DFT results

## MgHgO₂ (R3̄m)
AM05 results
cell volume (hexagonal axes, 12 atoms): 162.0 Å³